[SevenNet-0 (machine-learned potential)] IrNi6Au (P4/mmm): volume = 12.2 Å³/atom
[HSEsol+SOC] Ca2PdAu3Ga2 intermetallic (P3m1): volume = 19.7 Å³/atom
[r2SCAN+rVV10] RbKAg4Te3 (rubidium potassium silver telluride) (C2/m): volume = 29.0 Å³/atom
[r2SCAN+rVV10] WMoTeSe3 (P3m1): volume = 21.8 Å³/atom
[vdW-DF3-opt2] LiSn2As2 (lithium tin arsenide) (R-3m): volume = 23.5 Å³/atom
[LDA] C2Cl4N3P (Cmcm): volume = 16.6 Å³/atom
[GGA-PBEsol] La3SbSe2 (Immm): volume = 29.4 Å³/atom
[r²SCAN] NbRu5CoAl5 intermetallic (I-4m2): volume = 13.4 Å³/atom
[r²SCAN] Hf2S3 (hafnium sulfide) (Fddd): volume = 19.8 Å³/atom
[r²SCAN] Ni6Si2P (P-62m): volume = 10.9 Å³/atom
[r2SCAN+rVV10] C17H11N5O2 (P-1): volume = 9.5 Å³/atom
[r²SCAN] Fr6H2BrCl3 (Cm): volume = 43.2 Å³/atom
[r²SCAN] Pb3CdS4 (lead cadmium sulfide) (Imm2): volume = 25.7 Å³/atom
[MS0] InScCu2O2Te2 (P4mm), at 5 GPa: volume = 16.5 Å³/atom
[GGA-PBEsol] GeTe2 (P-3m1): volume = 26.7 Å³/atom
[PET-OMAD-S+D3(BJ) (machine-learned potential)] Mg6SeS5 (Pm): volume = 22.4 Å³/atom